First-principles data

[DFT-r2SCAN] Ge₂P₃Sc₆Se (C2/m, monoclinic): cell volume V (24 atoms) = 474.0 Å³
[DFT-r2SCAN] CuInGaO4 (P2/m): conventional cell volume (14 atoms) = 161.0 Å³
[PET-OMat-S (machine-learned potential)] CuIr₂ (P3̄m1, trigonal): cell volume (Z = 1) = 41.45 Å³
[GAM] Al₆C₃N₂ (R3̄m, rhombohedral): unit-cell volume (hexagonal axes) = 370.3 Å³, number of atoms in the cell = 33, volume per atom = 11.22 Å³
[r2SCAN+rVV10] SbSnTe₃ (P2₁/m, monoclinic): cell volume V = 323.6 Å³, number of formula units Z = 2, volume per atom = 32.36 Å³
[r2SCAN+rVV10] In₃₂NbSn₁₆Te₁₅ (P2, monoclinic): unit-cell volume (64 atoms) = 2237 Å³, volume per atom = 34.95 Å³
[DFT-PBE] TiO2 (P3221): cell volume V = 180.2 Å³, number of atoms in the cell = 9
[r2SCAN+SOC] ordered Hf₀.₅Ti₀.₅Zr₄In (C2/m, monoclinic): volume of the conventional unit cell (24 atoms) = 533.1 Å³, volume per atom = 22.21 Å³
[DFT-PBEsol] BaSrCo4P8 (P4/mmm): cell volume (14 atoms) = 231.1 Å³
[MACE-MPA-0 (machine-learned potential)] Al₂Cu₄HfY (P6̄m2, hexagonal): unit cell volume (8 atoms) = 131.0 Å³
[DFT-r2SCAN] AlLaO₃ (I4̄, tetragonal): unit cell volume (Z = 8) = 567.6 Å³
[DFT-HSE06] Hf2Ni (I4/mcm): unit-cell volume = 215.8 Å³, number of formula units Z = 4
[PET-OMat-S (machine-learned potential)] B2 CuPd (Pm3̄m, cubic): volume of the unit cell = 27.24 Å³, number of atoms in the cell = 2
[r2SCAN+rVV10] CuInZn (Imma, orthorhombic): conventional cell volume (Z = 4) = 189.4 Å³
[r2SCAN+rVV10] C₁₆H₁₆BFeP (P1̄, triclinic): volume of the conventional unit cell (70 atoms) = 670.6 Å³
[PBEsol+D3(BJ)] ordered Na₀.₅Rb₀.₅BiTe₂ (C2, monoclinic): cell volume V (16 atoms) = 531.6 Å³
[PET-OMat-S (machine-learned potential)] HfZr2NbO8 (Pmm2): cell volume = 135.9 Å³, number of atoms in the cell = 12
[DFT-r2SCAN] Au₂CNNb₄ (P3̄m1, trigonal): volume of the conventional unit cell (8 atoms) = 119.0 Å³, volume per atom = 14.87 Å³
[DFT-PBEsol] Sb₂Zr (I4/mcm, tetragonal): volume of the conventional unit cell (Z = 4) = 282.2 Å³, volume per atom = 23.52 Å³
[r2SCAN+rVV10] P₂Pd₃S₈ (P3̄m1, trigonal): unit-cell volume (Z = 1) = 296.5 Å³
[DFT-r2SCAN] CaZrTeO6 (P312): unit cell volume = 123.4 Å³, number of atoms in the cell = 9
[mBEEF] AuPd₇ (Fm3̄m, cubic): unit cell volume = 479.8 Å³, number of formula units Z = 4, volume per atom = 15.00 Å³
[DFT-PBEsol] MgCdSe2 (Cm): unit-cell volume = 869.9 Å³, number of atoms in the cell = 32
[DFT (LDA)] Pt2Co5Cu (Cmmm): unit-cell volume = 183.3 Å³, number of atoms in the cell = 16